{"formula": "Ba₂InIr₂Sn₃", "sg": "#8", "xc": "DFT (r2SCAN)", "elastic constant (C11) [GPa]": 73.0, "elastic constant (C12) [GPa]": 38.3, "elastic constant (C13) [GPa]": 37.3, "elastic constant (C22) [GPa]": 122, "elastic constant (C23) [GPa]": 66.9, "elastic constant (C33) [GPa]": 108}
{"formula": "Al₂Br₂I₆Mn", "sg": "#12", "xc": "r2SCAN+U+rVV10", "mean electron effective mass [m_e]": 2.50}
{"formula": "CoMn₇", "sg": "#225", "case": "Cu substitutional on Co, 1 in 4", "xc": "DFT (PBEsol)", "lattice constant a [Å]": 6.907, "mean distance from the doped site to its 12 nearest neighbours [Å]": 2.479, "change in volume per atom [%]": 0.373}
{"formula": "Al₃BrGe₃Li₄O₁₂ sodalite", "xc": "DFT (r2SCAN)", "electron Frohlich coupling": 2.14, "electron polaron binding [meV]": 147, "electron polaron mass [m_e]": 0.74, "hole Frohlich coupling": 14.4, "mean longitudinal polar phonon [meV]": 67}
{"formula": "amorphous Ge30Sb21Se49", "xc": "r2SCAN+rVV10", "remark": "a learned potential made the glass", "density [g/cm³]": 5.010, "Young's modulus [GPa]": 25.681, "mean coordination": 2.847, "mean bond length [Å]": 2.547, "formation energy [eV/atom]": -0.114}
{"formula": "CaN₆", "sg": "#70", "case": "C substitutional on N, site 16g at 0.12 0.12 0.5, in equilibrium with the phases into which the crystal would decompose", "xc": "r2SCAN with HSE06 band edges", "remark": "further charges may be stable", "formation energy with Fermi level in mid gap [eV]": 1.89}
{"formula": "P₂Sr", "sg": "#14", "case": "H interstitial defect, in the growth that favours it most", "xc": "r2SCAN with HSE06 band edges", "formation energy with Fermi level at valence band top (charge +1) [eV]": 0.66, "formation energy with Fermi level at valence band top (charge 0) [eV]": 1.83, "formation energy with Fermi level at valence band top (charge -1) [eV]": 2.49}
{"formula": "(100) AgHgRbTe₂ surface", "sg": "#12", "case": "20.6 Å film", "xc": "mBEEF", "surface electron affinity [eV]": 3.62}
{"formula": "ZrSi₂(010)/Gd₃NbO₇(010)", "xc": "r2SCAN+rVV10", "shortest distance across [Å]": 1.62, "interface dipole [eV]": 0.92}
{"formula": "B₂Ni₈Pt", "sg": "#12", "xc": "DFT (r2SCAN)", "field gradient Vzz (B) [×10²¹ V/m²]": -0.27, "field gradient's asymmetry (B)": 0.75, "quadrupole coupling size (B) [MHz]": 0.269, "highest NQR line (B) [MHz]": 0.147}
{"formula": "Ba2GeTe2S2", "sg": "P21/m", "xc": "r2SCAN + spin-orbit coupling", "remark": "The undoped crystal's own electrons and holes change the coefficient by 10 μV/K or more up to 10¹⁸ per cm³ at 900 K, and the second set's often at heavier doping and lower temperature too. Those values hang on the gap, and on giving electrons and holes the same relaxation time. r2SCAN usually makes a gap too narrow. HSE06 gives these bands a gap of 1.49 eV", "undoped Seebeck coefficient with scattering by density of states (600 K) [μV/K]": -14, "undoped Seebeck coefficient with scattering by density of states (900 K) [μV/K]": -70}
{"formula": "Ag2InF6", "sg": "P42/mnm", "xc": "DFT (r2SCAN)", "magnetisation [T]": 0.086, "spin polarisation at Fermi level [%]": -100}
{"formula": "CuGa₃Y", "sg": "#107", "xc": "DFT (r2SCAN)", "formation energy [eV/atom]": -0.54}
{"formula": "Zr3Ag on amorphous SiO2", "xc": "r2SCAN with HSE06 band edges", "remark": "a learned potential made the glass; doubtful", "hole barrier [eV]": 5.455}
{"formula": "Mo7Ru", "sg": "Im-3m", "case": "on the lattice of V7Ru", "xc": "HISS", "Poisson's ratio (Hill average)": 0.328, "longitudinal speed of sound in a polycrystal [km/s]": 8.240, "transverse speed of sound in a polycrystal [km/s]": 4.171, "elastic Debye temperature [K]": 594.9}
{"formula": "N₂Sr₃", "sg": "#12", "xc": "hybrid DFT (HSE06)", "calculated band gap [eV]": 1.60}
{"formula": "Cs₃F₇Si", "sg": "#127", "xc": "DFT (r2SCAN)", "mean phonon frequency (Cs) [cm-1]": 62, "mean phonon frequency (Si) [cm-1]": 559, "mean phonon frequency (F) [cm-1]": 305}
{"formula": "Pt₂Zn₃", "sg": "#43", "xc": "DFT (r2SCAN)", "plasma frequency [eV]": 5.29, "rms Fermi velocity [×10⁵ m/s]": 7.60, "resistivity times mean free path [×10⁻¹⁶ Ω m²]": 14.0, "lowest plasma frequency [eV]": 4.88, "highest plasma frequency [eV]": 5.89, "resistivity times mean free path along best axis [×10⁻¹⁶ Ω m²]": 12.0}
{"formula": "NiPd5", "sg": "Cmmm", "xc": "PET-OMat-S (machine-learned potential)", "lowest optical phonon at the zone centre (negative if imaginary) [cm⁻¹]": 117.2}
{"formula": "BaMnS₆Si₂", "sg": "#15", "case": "at 600 K", "xc": "DFT (r2SCAN)", "lattice thermal conductivity within one 100 nm grain (a) [W/(m K)]": 0.68, "lattice thermal conductivity within one 100 nm grain (b) [W/(m K)]": 0.58, "lattice thermal conductivity within one 100 nm grain (c) [W/(m K)]": 1.0}
{"formula": "MoNb₃Ta₂W₆", "sg": "#71", "case": "at 4.5 GPa", "xc": "hybrid DFT (HSE06)", "density of states within about 0.4 eV of the Fermi level [states/eV per atom]": 0.489}
{"formula": "orthorhombic GeS", "sg": "Pnma", "case": "(100) surface", "xc": "DFT (r2SCAN)", "surface energy [J/m2]": 0.11}
{"formula": "PRbZn", "sg": "#187", "xc": "optB88-vdW", "elastic Debye temperature [K]": 319.6}
{"formula": "NaO₆UV", "sg": "#14", "xc": "DFT (r2SCAN)", "mean Bader basin volume (Na) [Å³]": 9.6, "mean Bader basin volume (U) [Å³]": 14.2, "mean Bader basin volume (V) [Å³]": 7.1, "mean Bader basin volume (O) [Å³]": 16.3}